| formula | space group | theory | result |
|---|---|---|---|
| PdNiAuSn | I-4m2, No. 119 | rev-vdW-DF2 | volume of the conventional unit cell 127.1 Å³; number of formula units Z 2; volume per atom 15.89 Å³ |
| alpha-cristobalite silica | - | DFT-PBEsol | volume of the conventional unit cell 179.2 Å³; number of atoms in the cell 12 |